First-principles data

Q: What does MACE-MPA-0 (machine-learned potential) give for TiNbC2 (space group P-3m1)?
A: The volume of the unit cell is 45.14 Å³ and the number of formula units Z is 1.

Q: What does HSE06 give for Cd₂O₄Si (space group I4̄2d)?
A: The volume of the unit cell is 387.1 Å³ and the number of formula units Z is 4.

Q: What does GGA-PBEsol give for Mn₄P₄V (space group I4/m)?
A: The volume of the unit cell is 221.0 Å³ and the number of atoms in the cell is 18.

Q: What does MACE-MPA-0 (machine-learned potential) give for Ta3V (space group Fm-3m)?
A: The volume of the unit cell (Z = 4) is 272.7 Å³.

Q: What does HSE06 give for CaHfN₆W₂ (space group C2/c)?
A: The volume of the unit cell (40 atoms) is 568.4 Å³.

Task: estimate the r2SCAN+rVV10 result for Bi₃GeS₆ (space group Cmc2₁).
Answer: volume of the unit cell (Z = 4) 1002 Å³ and volume per atom 25.05 Å³

Task: estimate the PET-OMat-S (machine-learned potential) result for NiPtTa₄ (space group I422).
Answer: volume of the unit cell 200.8 Å³ and number of atoms in the cell 12

Q: What does r2SCAN+U give for Cr₅KO₈ (space group C2/m)?
A: The volume of the unit cell is 310.0 Å³ and the number of atoms in the cell is 28.

Q: What does optPBE-vdW give for B₂HgN₈Si₈ (space group P3̄m1)?
A: The volume of the unit cell (Z = 1) is 379.2 Å³.

Task: estimate the GGA-PBEsol result for PdSn₄ (space group Ccce).
Answer: volume of the unit cell 471.2 Å³ and number of atoms in the cell 20

Q: What does r²SCAN give for BiInO₂Y₆ (space group Fm3̄m)?
A: The volume of the unit cell (40 atoms) is 877.3 Å³ and the volume per atom is 21.93 Å³.

Task: estimate the GGA-PBEsol result for Mg₂SiTe₄ (space group I4̄2m).
Answer: volume of the unit cell 469.4 Å³ and number of formula units Z 2